DFT results

a-Fe61Co16B12Si11 by r2SCAN (remark: a learned potential made the glass) → material density 7.28 g cm⁻³
spinel cadmium indate by r2SCAN+rVV10 → D_calc 6.99 g cm⁻³, E_hull (compound itself excluded from the hull) -7 meV per atom, cohesive energy of the solid 4.32 eV per atom; vs observed: density 6.92 g/cm³ (spinel, powder)
NOTi2 [R-3m, No. 166] by r2SCAN → D_calc 5.39 g cm⁻³, E_hull (compound itself excluded from the hull) 39 meV per atom, cohesive energy of the solid 6.58 eV per atom, DOS(E_F) 0.41 per eV per atom
rubidium hexafluorosilicate [Fm-3m, No. 225] by r2SCAN+rVV10 → D_calc 3.64 g cm⁻³, E_hull (compound itself excluded from the hull) -83 meV per atom, cohesive energy of the solid 4.77 eV per atom; vs observed: density 3.33 g/cm³
Ca12ThTi11(BO3)24 [P-1] by r2SCAN → D_calc 3.46 g cm⁻³, E_hull (compound itself excluded from the hull) 15 meV per atom, cohesive energy of the solid 6.66 eV per atom
ordered SiTe0.75Se0.25 [P2/c, No. 13] by r2SCAN+rVV10 → D_calc 5.01 g cm⁻³, E_hull (compound itself excluded from the hull) 384 meV per atom, cohesive energy of the solid 3.46 eV per atom, DOS(E_F) 0.05 per eV per atom
Cu3O3Si [P21, No. 4] by r2SCAN → D_calc 5.12 g cm⁻³, E_hull (compound itself excluded from the hull) 78 meV per atom, cohesive energy of the solid 4.99 eV per atom, DOS(E_F) 0.07 per eV per atom
LaNaO4Ti [P4/nmm, No. 129] by r2SCAN → D_calc 4.91 g cm⁻³, E_hull (compound itself excluded from the hull) 2 meV per atom, cohesive energy of the solid 6.25 eV per atom
ordered Mg0.8Zn0.2S [I4/m, No. 87] by r2SCAN+rVV10 → D_calc 3.12 g cm⁻³, E_hull (compound itself excluded from the hull) 64 meV per atom, cohesive energy of the solid 3.92 eV per atom
NPTi2 [P63/mmc, No. 194] by r2SCAN+rVV10 → D_calc 4.84 g cm⁻³, E_hull (compound itself excluded from the hull) 56 meV per atom, cohesive energy of the solid 6.17 eV per atom, DOS(E_F) 0.20 per eV per atom
AsS3Sc4 [I4/mmm, No. 139] by r2SCAN → D_calc 3.94 g cm⁻³, E_hull (compound itself excluded from the hull) 9 meV per atom, DOS(E_F) 0.45 per eV per atom
non-crystalline Se58Sb24As18 by r2SCAN+rVV10 (remark: a learned potential made the glass) → material density 4.87 g cm⁻³
ScNbF7 [C2/m] by r2SCAN+rVV10 → D_calc 3.76 g cm⁻³, E_hull (compound itself excluded from the hull) 13 meV per atom, cohesive energy of the solid 5.62 eV per atom
BiCuNi2O6 [Pnnm] by r2SCAN+U+rVV10 → D_calc 7.53 g cm⁻³, E_hull (compound itself excluded from the hull) 121 meV per atom
IrSeSi [P21/c, No. 14] by r2SCAN+rVV10 → D_calc 9.63 g cm⁻³, E_hull (compound itself excluded from the hull) -38 meV per atom, cohesive energy of the solid 5.68 eV per atom
non-crystalline Te56.2Se16.8Sb16Ga11 by a learned potential → mass density ρ_m 5.595 g cm⁻³, number density of atoms 30.047 atoms/nm³, MCN 2.821
AsBrNiZn [P3m1, No. 156] by r2SCAN+rVV10 → D_calc 6.27 g cm⁻³, E_hull (compound itself excluded from the hull) 43 meV per atom, cohesive energy of the solid 3.30 eV per atom, DOS(E_F) 0.25 per eV per atom
chalcopyrite CdGeP2 [I-42d] by r2SCAN → D_calc 4.56 g cm⁻³, E_hull (compound itself excluded from the hull) -18 meV per atom, cohesive energy of the solid 3.10 eV per atom; vs observed: density 4.618 g/cm³ (chalcopyrite, X-ray)
BCuGe4N4 [P-43m, No. 215] by HSE06 → D_calc 2.596 g cm⁻³
CeN2Sr [R-3m, No. 166] by r2SCAN+rVV10 → D_calc 6.25 g cm⁻³, E_hull (compound itself excluded from the hull) -119 meV per atom, cohesive energy of the solid 5.43 eV per atom
Sc3SiC [Pm-3m] by r2SCAN → D_calc 3.37 g cm⁻³, E_hull (compound itself excluded from the hull) -44 meV per atom, cohesive energy of the solid 5.65 eV per atom, DOS(E_F) 0.47 per eV per atom
Sn4AsI3Br2 [C2/m] by HSE06 → D_calc 4.865 g cm⁻³, mean NN distance 3.020 Å, a-axis lattice constant 19.33 Å, unit-cell edge length b 4.421 Å, c 8.972 Å, angle between the a and c axes of the conventional cell 103.9 degrees
As4O2SSe3 [P1, No. 1] by r2SCAN+D3(BJ) → D_calc 4.584 g cm⁻³, mean NN distance 2.135 Å, a-axis lattice constant 4.339 Å, unit-cell edge length b 5.564 Å, c 9.185 Å, mean bond length at the S site for 2-fold coordination 2.299 Å
TiGeO4 [Cmcm] by r2SCAN → D_calc 4.40 g cm⁻³, E_hull (compound itself excluded from the hull) 137 meV per atom, cohesive energy of the solid 5.76 eV per atom
MgV3O8 [P21/c] by r2SCAN+U → D_calc 3.40 g cm⁻³, E_hull (compound itself excluded from the hull) 3 meV per atom; vs observed: MgV3O8 (orthorhombic): density 3.39 g/cm³
non-crystalline In0.82Zn0.13Sn0.05O1.46 by r2SCAN+rVV10 (remark: a learned potential made the glass) → material density 6.828 g cm⁻³, Young's modulus E 113.899 GPa, ⟨CN_cation⟩ 5.544, average bond length d_avg 2.148 Å, formation energy per atom -1.760 eV per atom
Ni8Zn [P-31m, No. 162] by r2SCAN+rVV10 → D_calc 9.29 g cm⁻³, E_hull (compound itself excluded from the hull) 22 meV per atom, cohesive energy of the solid 4.59 eV per atom, DOS(E_F) 1.06 per eV per atom
As2Mn5Pt [P4mm, No. 99] by r2SCAN+rVV10 → D_calc 8.77 g cm⁻³, E_hull (compound itself excluded from the hull) 235 meV per atom, cohesive energy of the solid 3.93 eV per atom, DOS(E_F) 0.37 per eV per atom
TiRh4 [I4/m] by r2SCAN → D_calc 10.92 g cm⁻³, E_hull (compound itself excluded from the hull) 74 meV per atom, cohesive energy of the solid 5.76 eV per atom, DOS(E_F) 0.66 per eV per atom
non-crystalline Ta2O5-HfO2 (molar ratio 46:54) by r2SCAN+rVV10 (remark: a learned potential made the glass) → material density 8.126 g cm⁻³, Young's modulus E 103.938 GPa, ⟨CN_cation⟩ 5.893, average bond length d_avg 2.019 Å, formation energy per atom -3.250 eV per atom
amorphous Sb47Te29S24 by r2SCAN+rVV10 (remark: a learned potential made the glass) → material density 5.337 g cm⁻³, Young's modulus E 22.722 GPa, average coordination number Z 2.613, average bond length d_avg 2.744 Å, formation energy per atom -0.061 eV per atom
B2C2Ce [P4/mbm, No. 127] by r2SCAN → D_calc 5.61 g cm⁻³, E_hull (compound itself excluded from the hull) -38 meV per atom, cohesive energy of the solid 6.83 eV per atom, DOS(E_F) 0.38 per eV per atom